PBEsol+DMFT run on IrTi in Cmcm, on the lattice of VIr finished: largest screened d-shell local moment in the paramagnetic phase = 0.186 Bohr magnetons, maximum instantaneous local moment of a d shell = 1.597 Bohr magnetons, QP mass enhancement = 1.134
r2SCAN run on BeH4O4Sr in I4_1/acd finished: crystallographic density Dx = 2.84 g/cm^3
r²SCAN + spin-orbit coupling run on O2RbTl in R-3m finished: r2SCAN gap with SOC = 1.27 eV
r²SCAN + spin-orbit coupling run on AlB2InO6 in R-3, negative charge carriers (e⁻) finished: largest ratio of power factor to scattering time at 300 K = 3.3 ×10¹⁰ W/(m K² s), largest ratio of power factor to scattering time at 600 K = 9.1 ×10¹⁰ W/(m K² s), largest ratio of power factor to scattering time at 900 K = 16 ×10¹⁰ W/(m K² s)
r2SCAN run on LaV3O9 in C2221 finished: closest V–O contact distance = 1.64 angstrom, closest La–O contact distance = 2.45 angstrom
r2SCAN run on IrPdSi in Pnma finished: n(Ir 5d) per atom summed over filled states = 8.2, occupied Ir 5d band center relative to the Fermi level = -3.37 eV, n(Pd 4d) per atom summed over filled states = 9.3, occupied Pd 4d band center relative to the Fermi level = -3.32 eV, n(Si 3p) per atom summed over filled states = 2.7, occupied Si 3p band center relative to the Fermi level = -4.91 eV
PBEsol run on Mn2Ta3W, (101) slab, about 12 Å thick ({310} on the underlying cubic axes), with Co for the outermost Mn finished: work function φ = 4.35 eV
r2SCAN run on (0001)-oriented AlHf3 surface in P6_3/mmc finished: work function φ = 4.19 eV
DD-RSH-CAM run on AsBi2Ca6P in P2_1/c, Li_Ca, site 4e at 0.14 0.04 0.25 (remark: further charges may be stable) finished: ε(1-/0) − Ev = 0.23 eV, Ec − ε(1-/0) = 1.26 eV
Boltzmann equation in r²SCAN+rVV10 run on Ag2LiRb3Si3Te9 in P2_13, temperature: 300 finished: BTE-calculated mean phonon thermal conductivity κph at 300 K using the r²SCAN functional = 0.17 W/m-K, smallest eigenvalue of the κL tensor at 300 K (r2SCAN-BTE) = 0.17 W/m-K, κL,max/κL,min at 300 K (r2SCAN, BTE) = 1.00, mode-averaged phonon linewidth normalized by frequency at 300 K in r2SCAN with van der Waals corrections = 7.5 %, wave-like tunneling fraction of the lattice thermal conductivity at 300 K from r2SCAN with van der Waals corrections = 79 %
r2SCAN run on NaSr2IO6 in P21/c, at 300 K finished: lattice thermal conductivity = 2.0 W/m-K, lattice contribution to thermal conductivity in the isotopically pure limit = 2.0 W/m-K, lattice thermal conductivity at a grain size of 100 nm = 1.5 W/m-K, thermal diffusivity of the lattice = 0.82 mm²/s, ρc_v = 2.39 MJ/(m³ K), heat-capacity-weighted anharmonic linewidth (% of frequency) = 2.8
LDA run on CuGaSe4Sn in I-4, Cu_Ga[0], 35-atom cell finished: calculated largest spacing between adjacent energy levels near the Fermi level = 0.268 eV, calculated ε(lowest unoccupied) − ε(highest occupied) = 0.000 eV [experimental value: undoped CuGaSe4Sn (tetragonal): band gap 1.42 eV]
linear response in r²SCAN run on Zr4Ga5 in I4/mmm finished: electron-phonon coupling constant λ = 0.44
r2SCAN run on Co2NiTi6 in Fmmm finished: Bader volume averaged over Co sites = 17.9 Å³, Bader volume averaged over Ni sites = 17.9 Å³
r²SCAN+D3(BJ) run on Br2I2Sn in C2/c, at 4.5 GPa finished: softest optical mode frequency at q = 0 (negative if unstable) = 32.69 cm-1
r2SCAN run on ordered Hf0.5Zr0.5O2 in Pc, (La_Hf + La_Zr) complex, an ordered alloy (remark: the host may rearrange around La_Hf–La_Zr(+2); the host may rearrange around La_Hf–La_Zr(+1)) finished: ε(1+/2+) − Ev = -0.04 eV
r²SCAN+U run on F5FeMo in C2/c finished: Curie temperature TC = 45 K, TMF = 73 K, θCW = -81 K, width of the magnon spectrum = 14 meV, Dsw = 110 meV Å², exchange stiffness parameter = 0.43 pJ/m
PBEsol run on magnesium germanide in P4/nmm, Al_Mg (12-fold site), 1 in 16 finished: substitution energy = 0.21 eV
r2SCAN run on La2O5Zn2 in Pnma finished: energy above the ground-state hull = 52 meV per atom, cohesive energy per atom = 5.50 eV per atom, crystallographic density Dx = 6.49 g/cm^3
PBEsol run on KSe in P-62m, neutral K vacancy (site 1 of 2), 36-atom cell (remark: doubtful) finished: total magnetic moment per cell = 0.456 Bohr magnetons, largest atomic spin magnetic moment = 0.035 Bohr magnetons
HSE06 run on Cs4MgCl6 in R-3c finished: calculated band-gap energy = 6.06 eV
LDA run on Pb3SeTe2 in C2/c, (010) surface, 6.7 Å film finished: work function φ = 4.62 eV
r²SCAN+rVV10 run on C10H10Cl4MnN2 in C2/c, (20-1) surface, ending in H over CH, from the bulk band edges finished: surface ionisation energy = 5.08 eV
r²SCAN with HSE06 band edges run on barium magnesium carbonate in R-3, O_i, in the growth that favours it most (remark: further charges may be stable) finished: formation energy at the VBM for charge state 0 = 2.89 eV, formation energy at the VBM for charge state -1 = 5.50 eV, formation energy at the VBM for charge state -2 = 8.10 eV
r²SCAN+rVV10 run on C6H8Cu2I2N2 in P-1 finished: closest N–H contact distance = 1.02 angstrom, closest H–C contact distance = 1.08 angstrom, closest N–C contact distance = 1.34 angstrom, shortest C–C bond length = 1.38 angstrom, closest N–Cu contact distance = 2.03 angstrom, closest Cu–I contact distance = 2.59 angstrom
r2SCAN run on MgRu2W in P4/mmm (remark: metallic, and in good metals electrons carry most of the heat) finished: electronic thermal conductivity from the Wiedemann–Franz law at 300 K = 48 W/m-K, ratio of bulk modulus to shear modulus = 1.76, longitudinal sound velocity = 5.40 km/s, shear wave velocity = 3.07 km/s, Debye sound velocity vD = 3.42 km/s, T_Debye = 414 K, minimum phonon thermal conductivity = 1.1 W/m-K
TASK run on CdPd2Pt5 in I4/mmm, +3.6% shear strain between [001] and [100] finished: density of states within about 0.2 eV of the Fermi energy = 1.056 states/eV per atom
HSE06 run on tin(II) bromide in Pnma finished: calculated band-gap energy = 3.14 eV [experimental value: band gap 3.4 eV]
r2SCAN run on Co2K2PdSe4 in Fmmm finished: unsigned quadrupole coupling constant (QCC) of Co = 105 MHz, highest nuclear quadrupole resonance frequency of cobalt = 21.6 MHz, zz component of the Se electric-field-gradient tensor in its principal axis system = 8.38 ×10²¹ V/m², quadrupole asymmetry parameter for selenium = 0.76
r²SCAN + spin-orbit coupling run on cubic K2SnBr6 in Fm-3m finished: valence-band split-off energy = 0.32 eV, spin splitting of the valence band = 0.00 meV, valence-band spin-splitting coefficient α = 0.00 eV Å, conduction band spin-splitting energy = 0.00 meV, spin-splitting parameter α of the conduction band = 0.00 eV Å
RPA@r²SCAN run on TaNbS4 in P-3m1, 1 + 1 superlattice finished: formation energy per atom = -1.21 eV per atom
r2SCAN run on Ru4Sc11 in Fm-3m finished: second-largest principal plasma energy ħω_p as a fraction of the largest = 1, flat-surface solar absorptance = 48 %, daylight transmittance at a film thickness of 200 nm = 0.00 %, plasmonic quality factor −ε1/ε2 at 555 nm = 0.00, reflectance (555 nm) = 51 %, reflectance contrast between polarisations at 555 nm = 0 points